First-principles data

| Formula | Space group | Functional | Remark | Result |
|---|---|---|---|---|
| CsCl-type GdZn | - | PBEsol | - | magnetic moment 7.53 μB/formula unit |
| tetragonal C5Ta4Ti | I4/m, no. 87 | r²SCAN | - | total magnetic moment 0.00 μB per formula unit |
| double perovskite Ca2FeO6Os | P21/c, no. 14 | r²SCAN | - | magnetic moment 2.0 μB per formula unit |
| Sc3Te4 | I-43d | r²SCAN | the magnetic order is undecided | total spin moment 0.60 μB/formula unit |
| ZrSiS | P4/nmm | r²SCAN | - | total spin moment per formula unit 0.00 μB |
| Au4SnSb3 | Imm2 | r²SCAN | - | net magnetic moment per formula unit 0.00 μB |
| orthorhombic B6Ni2Ti3 | Cmmm, no. 65 | r²SCAN | - | total magnetic moment 0.00 μB/formula unit |
| FeGeO3 clinopyroxene | C2/c | PBEsol | other calculations of this phase find no net moment | net magnetic moment 4.00 μB/formula unit |
| monoclinic MnO8SnTa2 | C2/m, no. 12 | r²SCAN | another spin order may be lower | magnetic moment per formula unit 5.00 μB |
| tetragonal H5Li3Ni | P4/mmm, no. 123 | r²SCAN | - | magnetic moment 0.00 μB per formula unit |
| triclinic O6SiTi2 | P-1, no. 2 | r²SCAN | - | net magnetic moment 0.00 μB per formula unit |
| TiCrGe | I4/mmm | r²SCAN | - | total magnetic moment 0.00 μB per formula unit |
| AlB2-type TiB2 | P6/mmm | revTPSS | - | total spin moment 0.00 μB/formula unit |
| orthorhombic K2O2Zn | Ibam, no. 72 | r²SCAN+rVV10 | - | total spin moment 0.00 μB per formula unit |
| triclinic F36MoY11 | P1, no. 1 | r²SCAN | the magnetic order is undecided | magnetic moment 3.00 μB/formula unit |
| triclinic BaNiO2S2Sr2 | P1, no. 1 | GAM | another spin order may be lower | net moment 2.0 μB per formula unit |
| AgCo2Te4 | Fd-3m | r²SCAN | - | net moment per formula unit 0.00 μB |
| tetragonal Co3Fe3PtW | P-4m2, no. 115 | r²SCAN | another spin order may be lower | net magnetic moment 10.34 μB/formula unit |
| monoclinic Co2MnNi2Pt5 | P2/m, no. 10 | PBEsol+SOC | another spin order may be lower | net magnetic moment 10.06 μB per formula unit |
| cubic PdSSn | P213, no. 198 | HSE06 | - | net magnetic moment 0.00 μB/formula unit |
| cubic ILa4Mn3 | Im-3m, no. 229 | PBE | - | net magnetic moment per formula unit 9.13 μB |
| monoclinic BeMg2Te4Zn | Pc, no. 7 | r²SCAN+rVV10 | - | net moment per formula unit 0.00 μB |
| Sc2ZnB6 | Pmma | r²SCAN | - | total magnetic moment 0.00 μB/formula unit |
| normal spinel zinc iron oxide | - | PBE+D3 | in its own antiferromagnetic order | magnetic moment per formula unit 0.00 μB |